DFT results

Al3GaTi2 (space group R-3m) by PET-MAD-S 1.6 (machine-learned potential) => unit cell volume (hexagonal axes) 279.6 Å³, number of formula units Z 3
BaSnWO6 (space group P312) by r²SCAN+rVV10 => unit-cell volume (Z = 1) 139.7 Å³
BaLa2O5Pd (space group P4/mbm) by r²SCAN => unit-cell volume (18 atoms) 281.7 Å³
BiLuO3 (space group R3c) by r²SCAN => conventional cell volume (hexagonal axes) 457.4 Å³, number of atoms in the cell 30, volume per atom 15.25 Å³
Mg4NiSTe4 (space group I-4) by r²SCAN => unit cell volume 591.1 Å³, number of atoms in the cell 20
I8KRb3 (space group Cm) by PBEsol => cell volume V 1156 Å³, number of formula units Z 2, volume per atom 48.18 Å³
HfPdPt2 (space group P4/mmm) by r²SCAN => unit cell volume 63.88 Å³, number of formula units Z 1
SrGeTe3 (space group R-3) by r²SCAN+rVV10 => unit-cell volume (hexagonal axes) 1046 Å³, number of atoms in the cell 30
Ge3Si (space group P-4m2) by GFN1-xTB (tight binding) => unit-cell volume 94.88 Å³, number of atoms in the cell 4, volume per atom 23.72 Å³
Ca2NbO6Rh (space group P2_1/c) by r²SCAN => volume of the conventional unit cell (Z = 2) 235.6 Å³
ILi (space group Fm-3m) by r²SCAN+rVV10 => volume of the conventional unit cell (8 atoms) 212.8 Å³
tetragonal Si2W (space group I4/mmm) by r²SCAN => unit cell volume 80.52 Å³, number of formula units Z 2
Ti3CuN (space group Cmcm) by r²SCAN => volume of the unit cell (20 atoms) 260.8 Å³
S3Ta (space group Cmcm) by HSE06+D3(BJ) => cell volume 274.9 Å³, number of atoms in the cell 16, volume per atom 17.18 Å³
Li2V4O11 (space group C2/m) by r²SCAN+rVV10 => volume of the conventional unit cell (Z = 2) 374.7 Å³
PtRu3 (space group Imm2) by MACE-MPA-0 (machine-learned potential) => unit cell volume 113.3 Å³, number of formula units Z 2, volume per atom 14.16 Å³